Simulation summary

formula, system, theory, pairing energy (energy cost of separating the pair) for Ga(Cd)• + Na(Cd)′ → (Ga(Cd)-Na(Cd))× [eV]
CdTe, Na(Cd)–Ga(Cd) pair, DFT-r2SCAN, 0.33